Formula; Space group; Functional; Result
LaYSiS₅; P2₁/c; r2SCAN+rVV10; "unit cell volume (32 atoms) 701.1 Å³; volume per atom 21.91 Å³"
α-cristobalite silica; P4₁2₁2; DFT-PBE; "unit cell volume (Z = 4) 183.5 Å³; volume per atom 15.29 Å³"
Rb₂TeCl₆ (rubidium hexachlorotellurate); Fm3̄m; MACE-MPA-0 (machine-learned potential); "unit cell volume 1194 Å³; number of atoms in the cell 36; volume per atom 33.15 Å³"
AgCuGa2Te3Se; Pc; PET-MAD-S 1.6+D3(BJ) (machine-learned potential); "volume of the conventional unit cell 435.9 Å³; number of formula units Z 2"